First-principles data

| Formula | Space group | Case | Functional | Result |
|---|---|---|---|---|
| tetragonal Cd2 N4 Si1 Sn1 | I-4 | - | r²SCAN | lowest optical phonon at the zone centre (negative if imaginary) 115.2 cm⁻¹ |
| trigonal Al6 As2 P1 Sb3 | P3m1 | +0.75% biaxial strain in the (0001) plane | r²SCAN | lowest optical phonon at the zone centre (negative if imaginary) 37.54 cm⁻¹; mean lattice thermal conductivity at 300 K 27.60 W/(m K); lattice thermal conductivity across the c axis at 300 K 33.57 W/(m K); mean lattice thermal conductivity at 300 K with a single isotope of each element 28.01 W/(m K) |
| cubic Hg1 Mg3 Te4 | P-43m | - | rev-vdW-DF2 | lowest optical phonon at the zone centre (negative if imaginary) 29.32 cm⁻¹ |
| hexagonal B4 Ca1 Nb1 | P6/mmm | - | HSE06 | lowest optical phonon at the zone centre (negative if imaginary) 210.4 cm⁻¹ |
| rhombohedral Ba4 F1 I1 N2 | R-3m | - | PET-MAD-S 1.6 (machine-learned potential) | lowest optical phonon at the zone centre (negative if imaginary) 30.23 cm⁻¹ |
| La3AlO | Pm-3m | +3.38% shear strain between [110] and [001] | PET-MAD-S 1.6 (machine-learned potential) | lowest optical phonon at the zone centre (negative if imaginary) 69.68 cm⁻¹ |
| hexagonal F2 I1 K1 | P63/mmc | +3% biaxial strain in the (10-10) plane, other dimensions held | r²SCAN | lowest optical phonon at the zone centre (negative if imaginary) -25.27 cm⁻¹ |
| monoclinic Lu2 Te3 | P21/m | - | r²SCAN | lowest optical phonon at the zone centre (negative if imaginary) 38.54 cm⁻¹ |
| trigonal Ga7 In1 S2 Se6 | P3m1 | at 2 GPa | r2SCAN+D3(BJ) | lowest optical phonon at the zone centre (negative if imaginary) 17.40 cm⁻¹ |
| trigonal Al2 C2 Mo1 Ta3 | P3m1 | - | PET-OMAD-S (machine-learned potential) | lowest optical phonon at the zone centre (negative if imaginary) 64.35 cm⁻¹ |
| monoclinic Be2 Hg1 Se4 Zn1 | Cm | - | r²SCAN | lowest optical phonon at the zone centre (negative if imaginary) 28.52 cm⁻¹; mean electronic relative permittivity 6.848; long-wavelength refractive index (mean over directions) 2.617 |
| monoclinic Al2 B2 Ga1 P5 | Cm | - | r²SCAN | lowest optical phonon at the zone centre (negative if imaginary) 110.3 cm⁻¹ |